BaSnF6 (10-10) (R-3)/HfZrO4 (001) (P2_1) [ferroelectric hafnia (100)] interface / r2SCAN+rVV10 / ideal work of separation (W_sep): 1.34 J/m^2 / minimum interfacial distance: 1.99 Å / interfacial dipole energy: -0.84 eV
ZrTe3 (001) (P2_1/m)/B (11-20) (R-3m) interface / r2SCAN+rVV10 (remark: this method failed a lab check: work of separation) / ideal work of separation (W_sep): 1.26 J/m^2
KPrO2 (0001) (R-3m)/Ge (111) (Fd-3m) interface / r2SCAN+rVV10 / ideal work of separation (W_sep): 0.483 J/m^2 / minimum interfacial distance: 3.54 Å / interfacial dipole energy: -3.70 eV
In2O3 (110) (Ia-3)/B (11-20) (R-3m) interface / r2SCAN+rVV10 / ideal work of separation (W_sep): 3.15 J/m^2 / minimum interfacial distance: 1.40 Å / interfacial dipole energy: 0.19 eV
bilayer ZrI2 / r2SCAN+rVV10 / work of adhesion (Wad): 0.24 J/m^2 / shear stiffness Ks: 8.4 GPa/nm / vertical separation Δz from the lower layer's top atom to the upper layer's bottom atom: 3.115 Å
MgIn2S4 (100) (Fd-3m)/AgScSe2 (10-14) (P-3m1) interface / r2SCAN+rVV10 / ideal work of separation (W_sep): 0.613 J/m^2 / minimum interfacial distance: 2.50 Å / interfacial dipole energy: 0.465 eV
Na (110) (Im-3m)/Ir (111) (Fm-3m) interface / r2SCAN+rVV10 / ideal work of separation (W_sep): 1.87 J/m^2 / minimum interfacial distance: 2.82 Å / Φ(Na) − Φ(Ir): -2.75 eV
Pnma CaTiO3(010) on C2221 Y3TaO7(010) / r2SCAN+rVV10 / ideal work of separation (W_sep): 1.57 J/m^2 / minimum interfacial distance: 1.80 Å / interfacial dipole energy: 0.135 eV
C2/c LuNbO4(110) on Pnnm CaBr2(110) / r2SCAN+rVV10 / ideal work of separation (W_sep): 0.706 J/m^2 / minimum interfacial distance: 2.27 Å / interfacial dipole energy: -1.73 eV
TiPtSn (110) (F-43m)/ZnGa2O4 (110) (Fd-3m) interface / r2SCAN+rVV10 / ideal work of separation (W_sep): 2.22 J/m^2 / minimum interfacial distance: 1.85 Å / interfacial dipole energy: -0.49 eV
AlN (0001)B (P6_3mc)/GaN (111)A (F-43m) interface / r2SCAN+rVV10 / ideal work of separation (W_sep): 6.22 J/m^2 / minimum interfacial distance: 1.92 Å / interfacial dipole energy: -1.05 eV
Fm-3m SnTe(100) on F-43m InP(110) / r2SCAN+rVV10 / ideal work of separation (W_sep): 0.504 J/m^2 / minimum interfacial distance: 2.65 Å / interfacial dipole energy: -0.176 eV
Si3Ge (110) (P-4m2) [diamond structure (100)]/Li2Te (111) (Fm-3m) interface / r2SCAN+rVV10 / ideal work of separation (W_sep): 0.35 J/m^2 / minimum interfacial distance: 2.47 Å / interfacial dipole energy: 1.73 eV
La4Ti3O12 (10-14) (R-3)/CuBSe2 (101) (I-42d) interface / r2SCAN+rVV10 / ideal work of separation (W_sep): 1.10 J/m^2 / minimum interfacial distance: 1.37 Å / interfacial dipole energy: -1.84 eV
I4/mmm Pt2Si(101) on P-6m2 WC(10-10) / r2SCAN+rVV10 / ideal work of separation (W_sep): 3.24 J/m^2 / minimum interfacial distance: 2.07 Å / Φ(Pt2Si) − Φ(WC): -0.497 eV
P4/mbm Nb3B2(100) on Pbcn Mo2C(111) / r2SCAN+rVV10 / ideal work of separation (W_sep): 4.56 J/m^2 / minimum interfacial distance: 2.08 Å / Φ(Nb3B2) − Φ(Mo2C): -0.02 eV
Sr-terminated SrHfO3 (010) (orthorhombic perovskite type)/Pt (111) interface / r2SCAN+rVV10 (remark: this method failed a lab check: a work of adhesion's change between two substrates) / separation work: 1.09 J/m^2 / W_adh (upper limit 2 × metal surface energy): 1.09 J/m^2 / contact angle: 119 deg
LiTa3O8 (110) (C2/c)/InAs (110) (F-43m) interface / r2SCAN+rVV10 / ideal work of separation (W_sep): 0.34 J/m^2 / minimum interfacial distance: 2.22 Å / interfacial dipole energy: -0.95 eV
TaRuSb (110) (F-43m)/BP (110) (F-43m) interface / r2SCAN+rVV10 / ideal work of separation (W_sep): 2.76 J/m^2 / minimum interfacial distance: 2.27 Å / interfacial dipole energy: -1.24 eV
SrPd2 (110) (Fd-3m)/HgPo (110) (Fm-3m) interface / r2SCAN+rVV10 / ideal work of separation (W_sep): 2.08 J/m^2 / minimum interfacial distance: 2.72 Å
YPt3 (110) (Pm-3m)/InGaP2 (100) (P-4m2) [zincblende (110)] interface / r2SCAN+rVV10 (remark: this method failed a lab check: work of separation) / ideal work of separation (W_sep): 3.26 J/m^2
TeO2 (110) (P4_12_12)/YTaO4 (010) (P2/c) interface / r2SCAN+rVV10 / ideal work of separation (W_sep): 0.536 J/m^2 / minimum interfacial distance: 2.22 Å / interfacial dipole energy: -1.07 eV
Sm (0001) (P6_3/mmc)/Ta2Si (101) (I4/mcm) interface / r2SCAN+rVV10 / ideal work of separation (W_sep): 3.23 J/m^2 / minimum interfacial distance: 2.83 Å / Φ(Sm) − Φ(Ta2Si): -0.67 eV
LaB6 (111) (Pm-3m)/Au (111) (Fm-3m) interface / r2SCAN+rVV10 / ideal work of separation (W_sep): 1.92 J/m^2 / minimum interfacial distance: 2.37 Å / Φ(LaB6) − Φ(Au): -1.24 eV